First-principles data

[r2SCAN+rVV10] Hf2ScTe4 (space group C2/m, monoclinic): Fermi-level DOS projected onto Sc 3d orbitals (per eV per Sc atom) = 0.29, Fermi-level DOS projected onto Hf 5d orbitals (per eV per Hf atom) = 1.09, Fermi-level DOS projected onto Te 5s orbitals (per eV per Te atom) = 0.004, Fermi-level DOS projected onto Te 5p orbitals (per eV per Te atom) = 0.10